Calculated properties

Crystal & Space group & Theory & Result & measured \\
\hline
Ag2Se & Im-3m & GGA-PBE & volumetric mass density 2.15 g/cm^3; energy relative to competing phases 135 meV/atom; cohesive energy of the solid 2.52 eV per atom & Ag2Se (P212121): density = 8 g/cm³, cohesive energy = 2.91 eV per atom (heats of formation) \\
HfTa2H4 & I4_1/a & r²SCAN+rVV10 & volumetric mass density 13.58 g/cm^3; energy relative to competing phases 51 meV/atom; cohesive energy of the solid 4.99 eV per atom; density of states at the Fermi energy 0.33 per eV per atom & - \\
EuB2O3F2 & P2_1 & r²SCAN & volumetric mass density 4.60 g/cm^3; energy relative to competing phases 114 meV/atom; cohesive energy of the solid 6.16 eV per atom & - \\
PdTeSe & P3m1 & r²SCAN & volumetric mass density 7.70 g/cm^3; energy relative to competing phases 7 meV/atom; cohesive energy of the solid 3.29 eV per atom; density of states at the Fermi energy 0.42 per eV per atom & - \\
V3Zn5Al4 & I4/mmm & r²SCAN & net spin moment 0.0 μB per atom & - \\
BeF2 & P4_12_12 & r²SCAN+rVV10 & net spin moment 0.0 μB per atom & - \\
In2AlAs3 & P-3m1 & PET-OMAD-S (machine-learned potential) & heat of formation -0.1 eV per atom & - \\
Cs3Zn4Sb5O18 & P321 & r²SCAN+rVV10 & incompressibility 58 GPa & - \\